trigonal Zr4Ni2P5 (space group #164); DFT-PBE; volume of the conventional unit cell (11 atoms): 183.5 Å³
tetragonal KNa3Mg2Si2S8 (space group #89); r2SCAN+rVV10; volume of the conventional unit cell: 334.1 Å³; number of formula units Z: 1; volume per atom: 20.88 Å³